Sc2PtGa in P4/mmm (on the lattice of Sc2CoGa) was studied in PBEsol (remark: doubtful: differences from other cells or methods may come from unequal k-meshes, smearings or other settings), where its Hill shear modulus equals 43.15 GPa, its Hill Young's modulus EH equals 117.9 GPa, its elastic stiffness c11 equals 200.1 GPa, its elastic stiffness c12 equals 133.0 GPa, its elastic stiffness c13 equals 141.3 GPa and its elastic stiffness c33 equals 142.2 GPa. Within r2SCAN, Ti4TaN5 in I4/m, tetragonal is found to have a K0 of 307 GPa. non-crystalline ZrTaOx (Zr:Ta = 71:29) was studied in r2SCAN+rVV10 (remark: a learned potential made the glass), where its κ_min (Cahill-Pohl, 300 K) equals 0.95 W/(m K), its high-temperature minimum thermal conductivity (Cahill model) equals 1.1 W/(m K), its longitudinal speed of sound equals 5.22 km/s and its transverse sound velocity vt equals 2.66 km/s. C12H20Cl2CuN4O12 in P-1, triclinic was studied in r2SCAN+rVV10, where its V/N equals 9.3 Å3/atom. F_O in Dy2OS2 in Pnma, orthorhombic (in the growth environment that most promotes this defect) was studied in r2SCAN with HSE06 band edges (remark: further charges may be stable), where its defect formation energy ΔHD,q (q = +1, EF = EV) equals -2.39 eV. Within r2SCAN, Sr3(AsO4)2 in P21/c, monoclinic is found to have a formation enthalpy of -2.45 eV/atom. Measurements on Sr3(AsO4)2 (R-3m) find a formation enthalpy of -800.7 kcal/mol (single crystal, 298 K). ordered In0.5Ga0.5S in Pnma, orthorhombic was studied in r2SCAN+rVV10, where its V/N equals 23.7 Å3/atom. Sr5Pd2Sn in I4/mcm, tetragonal was studied in r2SCAN, where its log-log slope of magnetic moment versus volume equals -1.93 and its B equals 31.3 GPa.